Calculated properties

According to r2SCAN, amorphous B58K28Si14 oxide (remark: a learned potential made the glass) has a dielectric constant κ (static) of 5.095. According to HSE06, ZnMgLi₂As₂ (space group P-4m2) has a bulk modulus B0 of 54 GPa. At the PBEsol level, Ga₄AuAg₂Sr (space group I4/mmm) (under uniaxial strain of +3.6% in the [001] direction, other dimensions fixed) shows a mean density of states in a window of roughly ±0.4 eV centred on EF of 0.391 states/eV per atom and a σ (uniaxial, tension positive) of 3.173 GPa. At the r²SCAN + spin-orbit coupling level, C16H22Cl2N2O6PdS2 (space group P-1) shows a r²SCAN bandgap including SOC of 2.69 eV. At the r2SCAN level, a-HfO₂ with a crystalline VW overlayer, with 2 interfacial O atoms per nm² (remark: a learned potential made the glass) shows a vacuum work function of the separated metal slab of 4.295 eV and a work of separation with slabs frozen at the interface geometry of 3.276 J m⁻². According to r²SCAN+rVV10, the CaAl₄O₇(100) [C2/c]/Bi₂TeO₆(110) [Cmce] interface has a work of interfacial separation of 2.29 J m⁻², a minimum distance across the interface d_min of 1.77 Å and a dipole-induced potential shift at the interface of -1.53 eV. According to MACE-MPA-0 (machine-learned potential), PdVGe (space group P-62m) (remark: not the ground state; doubtful: it relaxed to a cell whose proportions differ from the given one's by over 8%) has a polycrystalline shear modulus in the Voigt-Reuss-Hill approximation of 61.47 GPa, an E_VRH of 162.3 GPa, a stiffness matrix element C11 of 230.7 GPa, a stiffness matrix element C12 of 105.6 GPa, a stiffness matrix element C13 of 128.9 GPa and a stiffness matrix element C33 of 171.7 GPa. At the r2SCAN level, the (100) NiSc surface (space group Pm-3m) (Sc-terminated, with Ni beneath) shows an electron work function of 3.6 eV. According to HSE06 on a learned potential's paths, F interstitial migration in MgF₂ (space group I4₁/amd) (ion charge: -1, path: the easiest) has a migration energy ΔEm of 0.08 eV. According to mTASK, a neutral vacant Na site in Na₂KCsTe₂ (space group P4mm) (24-atom supercell) has a maximum site-projected spin moment of 0.157 μ_B. According to r²SCAN+rVV10 with HSE06 band edges, TmNiSb(110) [F-43m] on top of AlSb(110) [F-43m] (remark: 4f levels left out) has a ΔEv (TmNiSb relative to AlSb) of 0.856 eV and a ΔEc (TmNiSb relative to AlSb) of -0.316 eV. At the r²SCAN+rVV10 level, Ia-3 In2O3(100) on I-42m Cu2ZnGeS4(001) shows a minimum distance across the interface d_min of 1.78 Å. According to r²SCAN with HSE06 band edges, a vacant Zn site in chalcopyrite-type ZnGeP₂ (Δμ at the growth limit of lowest defect ΔHf) (remark: further charges may be stable) has a formation energy in the +1 charge state with the Fermi level at the valence band maximum of 1.95 eV, a formation energy in the 0 charge state with the Fermi level at the valence band maximum of 2.48 eV and a formation energy in the -2 charge state with the Fermi level at the valence band maximum of 3.29 eV. At the HSE06 level, a Mg antisite on the Sn site in SnMgN₂ (space group I-42d) (remark: further charges may be stable) shows an acceptor level (0/1−) above Ev of 0.70 eV, an acceptor level (0/1−) below Ec of 1.48 eV, a double acceptor level (1−/2−) above Ev of 1.30 eV and a double acceptor level (1−/2−) below Ec of 0.88 eV. At the r2SCAN level, LaMnPdSi2 (space group I-4m2) shows a reflectivity (450 nm) of 47 %, a reflectivity (550 nm) of 49 %, a reflectivity (633 nm) of 47 % and a reflectivity (650 nm) of 47 %. At the PBEsol level, PtCs₂Cl₂Br₂ (space group Pmm2) ((001) plane strained biaxially by -1%) shows an elastic strain energy of 0.560 meV per atom and a half-trace of the in-plane stress tensor (compression negative) of -0.239 GPa. According to r2SCAN, FeTcDy (space group Imma) has a bulk modulus B0 of 130 GPa. At the r2SCAN level, AlZn₂AgSe₂S₂ (space group Fmm2) shows a mean interatomic distance between sulfur and its 4 nearest neighbouring atoms of 2.383 Å. According to r2SCAN, ScIrPdGa (space group F-43m) has a Sc 3d partial density of states at the Fermi level per eV per Sc atom of 0.44, an Ir 5d partial density of states at the Fermi level per eV per Ir atom of 0.56, a Pd 4d partial density of states at the Fermi level per eV per Pd atom of 0.37, a Ga 4s partial density of states at the Fermi level per eV per Ga atom of 0.050 and a Ga 4p partial density of states at the Fermi level per eV per Ga atom of 0.38. According to r²SCAN+rVV10 with HSE06 band edges, Cs on Cd's site in CsCdBr3 (space group P63/mmc) (remark: further charges may be stable) has an acceptor level (0/1−) above Ev of 1.33 eV and an acceptor level (0/1−) below Ec of 2.79 eV. At the r2SCAN level, InPd₂Mg₄ (space group P6₃/mmc) shows a volume-normalized absorption cross section of a small nanosphere in water (400–700 nm) of 16 μm²/μm³ and a volume-normalized absorption cross section of a small nanosphere in water (700–1350 nm) of 3.0 μm²/μm³. According to r²SCAN+rVV10, CaHAt₂ (space group P-1) has a formation enthalpy of -1.2 eV/atom. According to vdW-DF3-opt2, portlandite CaO₂H₂ has a calculated direct band gap of 4.23 eV. At the r2SCAN level, gamma-Ca₂GeO₄ shows a modulus of elasticity in shear of 48 GPa and a Young's modulus of elasticity of 123 GPa. According to r2SCAN, Pd5Ga2 (space group Pnma) has a volumetric mass density of 10.86 g cm⁻³, a signed distance to the hull of all other phases (positive above) of 1 meV per atom, an atomization energy per atom of 4.31 eV/atom and a density of states at the Fermi level of 0.25 per eV per atom. According to r2SCAN, InNi₂Ca₂ (space group C2/c) has a reflectivity (450 nm) of 52 %, a reflectivity (550 nm) of 60 %, a reflectivity (633 nm) of 61 % and a reflectivity (650 nm) of 62 %. According to r²SCAN with HSE06 band edges, the Cu self-interstitial in luzonite Cu₃AsS₄ (Δμ at the growth limit of lowest defect ΔHf) (remark: further charges may be stable) has an E_form (EF at midgap) of 1.61 eV. At the r2SCAN level, Ba2Pt3AgIn4 (space group P-4m2) shows a N(EF) with SOC of 0.54 per eV per atom. According to a dielectric-dependent hybrid + spin-orbit coupling, the SrₓPb₁₋ₓTiO₃ (x = 0.5)/SrGeO₃ heterojunction on SrGeO₃(001) (remark: this method failed a lab check: barrier for electrons) has a ΔEc (SrGeO₃ relative to Sr₀.₅Pb₀.₅TiO₃) of -1.116 eV. According to HSE06, CdSn4Te5 (space group I4) has a mean density of states in a window of roughly ±0.2 eV centred on EF of 0.080 states/eV per atom. At the r²SCAN+U shifted to the HSE06 gap level, Ti₄SrO₈ (space group C2/m) shows a refractive index in the long-wavelength limit of 2.17, a high-frequency relative permittivity of 4.72, a refractive index at a wavelength of 589 nm of 2.30, a Δn(λ → ∞) of 0.506, an optical birefringence at 589 nm of 0.851 and a direct absorption onset at α = 1 μm⁻¹ of 1.64 eV. According to r2SCAN, GaPtCu₂ (space group Pmmn) has a ρλ along the worst axis of 12.9 ×10⁻¹⁶ Ω m².